Computed values

HSEsol gives GdPt (space group Pnma) a magnetic moment per formula unit of 7.15 μB.
r2SCAN predicts that Rb2AuBi (space group Cmcm) has a magnetic moment per formula unit of 0.00 μB.
HSE06 gives W₂LaKO₈ (space group P4/nnc, #126) a magnetic moment per formula unit of 0.00 μB.
PBEsol gives Mn₂NH (space group R-3m, #166) (remark: other calculations of this phase find no net moment) a magnetic moment per formula unit of 3.57 μB.
r2SCAN predicts that MnP-type RhAs has a magnetic moment per formula unit of 0.00 μB.
PW91 predicts that Co₂SrAs₂ (space group I4/mmm, #139) (remark: other calculations of this phase find no net moment) has a magnetic moment per formula unit of 1.01 μB.
r2SCAN predicts that TaFe2Pd8 (space group C2/m) has a magnetic moment per formula unit of 7.58 μB.
r2SCAN predicts that ZnCo₃Zr₈ (space group C222, #21) has a magnetic moment per formula unit of 0.64 μB.